Th$_{14}$Hf$_7$TiO$_{44}$ (P1)
functional: r2SCAN meta-GGA
energy above competing phases: 41 meV/atom

Cr3Ir4MoO20 (P1)
functional: r2SCAN meta-GGA
energy above competing phases: 104 meV/atom
states at Fermi level: 0.22 per eV per atom

Cu$_5$AuGa$_2$Al$_4$O$_{12}$ (P2/m)
functional: r2SCAN meta-GGA
energy above competing phases: 34 meV/atom

KNa$_3$Mg$_4$H$_{12}$ (Im-3)
functional: r2SCAN meta-GGA
energy above competing phases: 6 meV/atom